Crystal; Theory; Calculated Eg(arsenene) [eV]; Calculated Eg(LaOCl) [eV]
LaOCl on arsenene; HSE06 with r2SCAN's spin-orbit shift; 2.12; 5.90